{"compound": "glassy Sb31As26Se32Te11", "method": "r2SCAN+rVV10", "remark": "a learned potential made the glass", "harmonic specific heat at 100 K [J/(g K)]": 0.197, "harmonic specific heat at 150 K [J/(g K)]": 0.226, "harmonic specific heat at 200 K [J/(g K)]": 0.239, "harmonic specific heat at 250 K [J/(g K)]": 0.245, "harmonic specific heat at room temperature [J/(g K)]": 0.249, "harmonic specific heat at 400 K [J/(g K)]": 0.253}
{"compound": "As1 In1 Na2 Te4", "space_group": "P2/m", "method": "r2SCAN+rVV10", "hole mass along the a-axis [m_e]": 0.29, "b-axis hole mass mh,b [m_e]": 0.51, "hole effective mass mh* normal to the (001) plane [m_e]": 2.7}
{"compound": "B1 Co1 Mg1 O4", "space_group": "Pnma", "system": "silicon on the boron site (Si_B)", "method": "HSE06 hybrid DFT", "(1+/0) donor level above the valence band [eV]": 3.17, "(1+/0) donor level below the conduction band [eV]": 1.23}
{"compound": "EuAu3In3", "space_group": "Pmmn", "method": "r2SCAN meta-GGA", "In 5s orbital occupancy per atom": 1.2, "band center ε_5s − EF of occupied In states [eV]": -5.66, "In 5p orbital occupancy per atom": 2.2, "band center ε_5p − EF of occupied In states [eV]": -3.35}
{"compound": "Pt2 S3", "space_group": "R-3m", "method": "r2SCAN+rVV10", "centroid of the Pt-projected phonon DOS [1/cm]": 143, "centroid of the S-projected phonon DOS [1/cm]": 298}
{"compound": "Ba1 O8 Sc4 Sr1", "space_group": "P-31m", "method": "rigid-ion Morse (force field)", "Voigt–Reuss–Hill shear modulus [GPa]": 18.06, "Young's modulus E in the Hill approximation [GPa]": 50.21, "second-order elastic constant C11 [GPa]": 118.7, "second-order elastic constant C12 [GPa]": 97.84, "second-order elastic constant C13 [GPa]": 44.70, "second-order elastic constant C33 [GPa]": 96.14}
{"compound": "pyrargyrite (Ag3SbS3)", "method": "r2SCAN meta-GGA", "second-order elastic constant C11 [GPa]": 44.9, "second-order elastic constant C12 [GPa]": 26.3, "second-order elastic constant C13 [GPa]": 26.3, "second-order elastic constant C33 [GPa]": 31.1, "second-order elastic constant C44 [GPa]": 8.5, "second-order elastic constant C14 [GPa]": -4.9, "experiment": "C11 52.7 GPa (pyrargyrite, single crystal), C12 26.3 GPa (pyrargyrite, single crystal), C13 28 GPa (pyrargyrite, single crystal), C33 35.6 GPa (pyrargyrite, single crystal), C44 11.6 GPa (pyrargyrite, single crystal)"}
{"compound": "Ca2 Mg1 S3", "space_group": "P-3m1", "method": "r2SCAN meta-GGA", "G [GPa]": 43.5, "Young's modulus [GPa]": 107, "lateral contraction ratio ν": 0.23, "density [g/cm³]": 2.62, "bulk modulus B [GPa]": 66.5, "AU": 0.04}
{"compound": "Ag2 Bi4 Sr3", "space_group": "C2/m", "method": "r2SCAN+rVV10", "G [GPa]": 11.3, "Young's modulus [GPa]": 31.1, "lateral contraction ratio ν": 0.38, "density [g/cm³]": 7.80, "bulk modulus B [GPa]": 41.0, "AU": 10}
{"compound": "Ga1 Ti5", "space_group": "Cmmm", "method": "PET-OMat-S (machine-learned potential)", "mean atomic volume [Å^3/atom]": 16.7}
{"compound": "Yb2MgOsO6", "space_group": "R-3", "method": "r2SCAN meta-GGA", "E_hull [meV/atom]": 50, "cohesive energy [eV atom⁻¹]": 5.71, "density [g/cm³]": 9.39, "SOC-corrected formation energy [eV atom⁻¹]": -2.636}
{"compound": "Ba2 Cu1 F14 Fe2 Mg1", "space_group": "C2/c", "method": "r2SCAN+U", "E_hull [meV/atom]": 23, "density [g/cm³]": 4.68}